First-principles data

With PET-MAD-S 1.6 (machine-learned potential), we obtain for orthorhombic Mg3Pd6TiZr2 (Immm, No. 71) a unit cell volume of 402.9 Å³ and a number of atoms in the cell of 24.
With r2SCAN+U, we obtain for monoclinic O3TiZr (P21, No. 4) a unit cell volume (Z = 8) of 436.8 Å³.
With r2SCAN+rVV10, we obtain for monoclinic H3MnNSe (P21/m, No. 11) a cell volume (Z = 2) of 176.4 Å³.
Calculations on monoclinic MgO4Te (P2/c, No. 13) with HSE yield a cell volume of 131.9 Å³ and a number of atoms in the cell of 12.
With r²SCAN, we obtain for cubic AlRu2Si (Fm-3m, No. 225) a volume of the conventional unit cell (Z = 4) of 202.2 Å³ and a volume per atom of 12.64 Å³.
With r2SCAN+U, we obtain for tetragonal Cl2F4K3Ti (P4/mmm, No. 123) a unit cell volume of 212.6 Å³ and a number of atoms in the cell of 10.
Calculations on monoclinic O15PZn16 (Cm, No. 8) with B3LYP yield a unit cell volume of 814.1 Å³ and a number of atoms in the cell of 64.
Calculations on Ba2ScTaO6 (Pmm2) with LDA (remark: doubtful) yield a cell volume V (10 atoms) of 134.5 Å³.
With PET-OMat-S (machine-learned potential), we obtain for hexagonal LaPd5 (P6/mmm, No. 191) a cell volume V (Z = 1) of 112.9 Å³.
Calculations on Na3YBr6 (C2/m) with r2SCAN+rVV10 yield a conventional cell volume of 590.6 Å³ and a number of formula units Z of 2.
Calculations on MgHg2Cl6 (C2/m) with LDA yield a cell volume V (Z = 2) of 417.1 Å³.
Calculations on tetragonal Al3MgSr (I-4m2, No. 119) with r²SCAN yield a conventional cell volume of 235.9 Å³, a number of formula units Z of 2 and a volume per atom of 23.59 Å³.
With r²SCAN, we obtain for orthorhombic Cd2SSe (Pna21, No. 33) a unit-cell volume (16 atoms) of 432.2 Å³.
With r²SCAN, we obtain for ZrTi2O (Cmmm) a conventional cell volume (Z = 2) of 118.4 Å³.
With PW91, we obtain for Cu6InSn (P4/mmm) a conventional cell volume of 116.4 Å³ and a number of atoms in the cell of 8.
Calculations on tetragonal Al2Pd4ScTi (P4/mmm, No. 123) with BLYP yield a conventional cell volume of 132.0 Å³ and a number of atoms in the cell of 8.
Calculations on triclinic Al2Cl8Hg5 (P-1, No. 2) with r2SCAN+D4 yield a conventional cell volume (Z = 1) of 429.8 Å³.
With r²SCAN, we obtain for BaBiAlO4 (P21/m) a volume of the conventional unit cell (14 atoms) of 245.6 Å³.
Calculations on trigonal Mo2SnTe8W (P3m1, No. 156) with LDA yield a unit cell volume of 305.0 Å³ and a number of atoms in the cell of 12.
Calculations on tetragonal MoPd4 (I4/m, No. 87) with LDA yield a unit cell volume of 142.1 Å³, a number of formula units Z of 2 and a volume per atom of 14.21 Å³.
With Stillinger-Weber (force field), we obtain for Cd2Hg2STe3 (R3m) a unit-cell volume (hexagonal axes) of 753.3 Å³, a number of formula units Z of 3 and a volume per atom of 31.39 Å³.
Calculations on tetragonal GaZr2 (I4/mcm, No. 140) with r2SCAN+D4 yield a unit cell volume (12 atoms) of 242.8 Å³ and a volume per atom of 20.23 Å³.
With HISS, we obtain for tetragonal BaN2Sn (P4/nmm, No. 129) a unit cell volume of 139.2 Å³, a number of formula units Z of 2 and a volume per atom of 17.40 Å³.
With r²SCAN, we obtain for trigonal C2Ga2MnNb3 (P3m1, No. 156) a unit cell volume of 111.0 Å³ and a number of atoms in the cell of 8.
Calculations on hexagonal C6In (P6/mmm, No. 191) with GGA-PBE yield a unit cell volume (7 atoms) of 112.4 Å³.
With r2SCAN+rVV10, we obtain for hexagonal Hg3Sr (P63/mmc, No. 194) a cell volume (8 atoms) of 210.9 Å³.
Calculations on monoclinic LaPd2Sn2 (C2/m, No. 12) with GAM (remark: doubtful: it relaxed to a cell whose proportions differ from the given one's by over 8%) yield a unit cell volume of 243.2 Å³ and a number of formula units Z of 2.
With r²SCAN, we obtain for orthorhombic Ce2MnN3 (Immm, No. 71) a unit cell volume of 164.9 Å³, a number of atoms in the cell of 12 and a volume per atom of 13.74 Å³.
Calculations on Mn2Pd8Zn (C2/m) with r²SCAN yield a volume of the unit cell (Z = 2) of 324.5 Å³ and a volume per atom of 14.75 Å³.
With r2SCAN+rVV10, we obtain for Sr2BrCl3 (Amm2) a cell volume of 411.1 Å³ and a number of formula units Z of 2.
Calculations on tetragonal Ba4Hf3Se10 (I4/mmm, No. 139) with r2SCAN+D3(BJ) yield a volume of the unit cell (34 atoms) of 990.8 Å³ and a volume per atom of 29.14 Å³.
With r2SCAN+rVV10, we obtain for C2H8Li2N10O3 (P-1) a volume of the conventional unit cell of 450.0 Å³ and a number of atoms in the cell of 50.